[DFT (r2SCAN)] ordered In0.25Al0.375Ga0.375P0.75Sb0.25 (Cm): a = 27.68 Å, b lattice parameter = 4.053 Å, unit-cell parameter c = 7.007 Å, ρ = 4.145 g/cm^3, mean nearest-neighbour (NN) spacing = 2.430 Å, angle β between the conventional lattice vectors a and c = 104.7 °
[DFT (r2SCAN)] TaVC (P3m1): modulus of rigidity (G) = 126 GPa, elastic modulus = 323 GPa, ν = 0.28, ρ = 10.9 g/cm^3, incompressibility K = 250 GPa, universal anisotropy index A^U = 0.99